the tin lead silicide SnPbSi14 (space group P-42m) was studied in DFT (PBE), where its volume of the conventional unit cell equals 357.9 Å³, its number of formula units Z equals 1 and its volume per atom equals 22.37 Å³. Within DFT-LDA, the Sc-Zr-Al compound ScZrAl4 (space group F-43m) is found to have a volume of the conventional unit cell of 409.0 Å³ and a number of atoms in the cell of 24. Within PET-OMat-S (machine-learned potential), the Y-Hf-Zr-Pb compound Y4Hf3ZrPb4 (space group C2/m) is found to have a volume of the conventional unit cell of 639.4 Å³ and a number of formula units Z of 2. GeSi7 (space group P-43m) was studied in r2SCAN+rVV10, where its volume of the conventional unit cell equals 162.6 Å³ and its number of atoms in the cell equals 8. Within DFT (PBEsol), the Ti-Ag-Al compound TiAgAl (space group I4mm) is found to have a volume of the conventional unit cell (Z = 2) of 95.59 Å³. Within DFT (PBEsol), stannic selenide (space group Pbca) is found to have a volume of the conventional unit cell (12 atoms) of 339.5 Å³. Within DFT (PBEsol), the titanium ruthenium phosphide TiRu3P2 (space group Pmc2_1) is found to have a volume of the conventional unit cell (12 atoms) of 157.9 Å³. Within r2SCAN+rVV10, vacancy-ordered double perovskite caesium zirconium chloride is found to have a volume of the conventional unit cell (Z = 4) of 1097 Å³.